DFT results

At the r²SCAN level, ThFeAsN (space group P4/nmm) shows a N quadrupolar coupling magnitude of 0.422 MHz and a frequency of the uppermost N NQR line of 0.353 MHz. At the r²SCAN level, RbBeH3 (space group P21/c) shows a Be quadrupolar coupling magnitude of 0.857 MHz and a frequency of the uppermost Be NQR line of 0.446 MHz. According to r²SCAN, Hf2PdSi2 (space group Immm) has a Pd quadrupolar coupling magnitude of 88.2 MHz, a frequency of the uppermost Pd NQR line of 26.1 MHz, an EFG V_zz (Si) of 3.39 ×10²¹ V/m² and a η_Q(Si) of 0.25. At the r2SCAN+rVV10 level, Cs2TcI5Br (space group I4mm) shows a Tc quadrupolar coupling magnitude of 2.71 MHz, a frequency of the uppermost Tc NQR line of 0.452 MHz, an EFG V_zz (Br) of 30.8 ×10²¹ V/m², a η_Q(Br) of 0.00, a Br quadrupolar coupling magnitude of 230 MHz and a frequency of the uppermost Br NQR line of 115 MHz. According to r2SCAN+rVV10, Y6NiBi2 (space group P-62m) has a Bi quadrupolar coupling magnitude of 94.1 MHz and a frequency of the uppermost Bi NQR line of 15.7 MHz. At the r²SCAN level, Rb2Th(BO3)2 (space group R-3m) shows a Th quadrupolar coupling magnitude of 248 MHz, a frequency of the uppermost Th NQR line of 74.5 MHz, an EFG V_zz (B) of 2.66 ×10²¹ V/m², a η_Q(B) of 0.00, a B quadrupolar coupling magnitude of 2.61 MHz and a frequency of the uppermost B NQR line of 1.31 MHz. At the r2SCAN+rVV10 level, Li3IBr2 (space group Imm2) shows a Br quadrupolar coupling magnitude of 10.4 MHz and a frequency of the uppermost Br NQR line of 5.92 MHz. At the r²SCAN level, K2MgBe2Se4 (space group C2/m) shows a Mg quadrupolar coupling magnitude of 11.0 MHz, a frequency of the uppermost Mg NQR line of 3.29 MHz, an EFG V_zz (Be) of -0.26 ×10²¹ V/m², a η_Q(Be) of 0.14, a Be quadrupolar coupling magnitude of 0.335 MHz and a frequency of the uppermost Be NQR line of 0.168 MHz. According to r2SCAN+rVV10, Na2MnHf2Te6 (space group C2/m) has a Mn quadrupolar coupling magnitude of 6.80 MHz, a frequency of the uppermost Mn NQR line of 1.94 MHz, an EFG V_zz (Hf) of -4.55 ×10²¹ V/m², a η_Q(Hf) of 0.30, a Hf quadrupolar coupling magnitude of 371 MHz and a frequency of the uppermost Hf NQR line of 78.8 MHz. According to r2SCAN+U+rVV10, GdCrCl6 (space group C2) has a Cr quadrupolar coupling magnitude of 2.28 MHz and a frequency of the uppermost Cr NQR line of 1.18 MHz. At the r²SCAN level, ZrIr4Zn2Ga (space group P4/mmm) shows a Ga quadrupolar coupling magnitude of 0.552 MHz and a frequency of the uppermost Ga NQR line of 0.276 MHz. At the r²SCAN level, EuGa2As2O7 (space group R32) shows a Ga quadrupolar coupling magnitude of 16.2 MHz, a frequency of the uppermost Ga NQR line of 8.10 MHz, an EFG V_zz (As) of -25.6 ×10²¹ V/m², a η_Q(As) of 0.00, an As quadrupolar coupling magnitude of 193 MHz and a frequency of the uppermost As NQR line of 96.3 MHz.